Computed values

formula  symmetry  functional  result
1T-PdTe2  -  PET-OMAD-S (machine-learned potential)  unit cell volume (3 atoms) 71.27 Å³
SmCoSb2  P4/nmm  r²SCAN  cell volume V 191.5 Å³; number of formula units Z 2